DFT results

| crystal | symmetry | case | theory | result |
|---|---|---|---|---|
| ordered SrTe₀.₇₅S₀.₂₅(010) slab | No. 13 | terminated by Sr₂TeS over 2 Sr | r2SCAN+rVV10 | occupied surface-state energy referenced to the valence band top 0.13 eV; directionally averaged tensile surface stress 0.5 N/m |
| neighborite (NaMgF₃) | - | (001) facet, terminated by 2 F over F | r2SCAN meta-GGA | occupied surface-state energy referenced to the valence band top 0.62 eV; bulk CBM minus lowest unoccupied surface-state energy 0.52 eV; directionally averaged tensile surface stress 1.3 N/m |
| MgCr2O4 | Cmcm | (131) surface, ending in half a plane of O over half a plane of MgO, half a plane of Cr2O, half a plane of MgO, half a plane of O and O | r2SCAN+U | occupied surface-state energy referenced to the valence band top 0.26 eV; bulk CBM minus lowest unoccupied surface-state energy 1.09 eV; directionally averaged tensile surface stress 1.6 N/m |
| CuHPO4 | R-3 | (11-20) surface, ending in O over PO, O and H | r2SCAN meta-GGA | occupied surface-state energy referenced to the valence band top 0.61 eV; bulk CBM minus lowest unoccupied surface-state energy 0.31 eV; directionally averaged tensile surface stress 0.2 N/m |
| CsCrP₂O₇(110) slab | No. 14 | terminated by O over CsO and Cs | r2SCAN+U | occupied surface-state energy referenced to the valence band top 0.25 eV; bulk CBM minus lowest unoccupied surface-state energy 0.73 eV; directionally averaged tensile surface stress 1.0 N/m |
| Ba₄P₂O(112) slab | No. 139 | terminated by a half-occupied layer of O over P | r2SCAN+rVV10 | occupied surface-state energy referenced to the valence band top 0.12 eV; directionally averaged tensile surface stress 0.2 N/m |
| LaAgOS(001) slab | No. 129 | terminated by a half-occupied layer of Ag over S | r2SCAN meta-GGA | occupied surface-state energy referenced to the valence band top 0.25 eV; directionally averaged tensile surface stress -0.8 N/m |
| MnVO₄ (manganese vanadium oxide) | No. 74 | (112) facet, terminated by a half-occupied layer of O over a half-occupied layer of Mn, a half-occupied layer of O and O | r2SCAN+U | occupied surface-state energy referenced to the valence band top 0.23 eV; bulk CBM minus lowest unoccupied surface-state energy 0.32 eV; directionally averaged tensile surface stress -0.4 N/m |
| α-BaAlF₅(100) slab | - | terminated by F over F, F and F | r2SCAN meta-GGA | occupied surface-state energy referenced to the valence band top 0.70 eV; bulk CBM minus lowest unoccupied surface-state energy 0.61 eV; directionally averaged tensile surface stress 0.6 N/m |
| SrAs₂O₄(601̄) slab | No. 5 | terminated by As (out of SrAsO) over O, AsO, O, SrAsO, O, AsO, O, SrO (out of SrAsO) and SrAsO | r2SCAN+rVV10 | occupied surface-state energy referenced to the valence band top 0.19 eV; directionally averaged tensile surface stress 0.1 N/m |
| Y2(SO4)3 | R-3c | (10-14) surface, ending in YO2 over O | r2SCAN meta-GGA | occupied surface-state energy referenced to the valence band top 0.47 eV; bulk CBM minus lowest unoccupied surface-state energy 0.43 eV; directionally averaged tensile surface stress 0.4 N/m |
| Li2MnSiO4 | Pmn21 | (120) surface, ending in Li over MnO, O and LiO | r2SCAN+U | occupied surface-state energy referenced to the valence band top 0.15 eV; bulk CBM minus lowest unoccupied surface-state energy 0.56 eV; directionally averaged tensile surface stress -0.1 N/m |
| Ba3Fe2O6 | I4/mmm | (101) surface, ending in FeO over O | r2SCAN+U | occupied surface-state energy referenced to the valence band top 0.20 eV; directionally averaged tensile surface stress 1.9 N/m |
| Sr₂ZnO₃ (strontium zinc oxide) | No. 62 | (101) facet, terminated by Sr over 2 O and Sr | r2SCAN meta-GGA | occupied surface-state energy referenced to the valence band top 0.29 eV; bulk CBM minus lowest unoccupied surface-state energy 1.67 eV; directionally averaged tensile surface stress -0.4 N/m |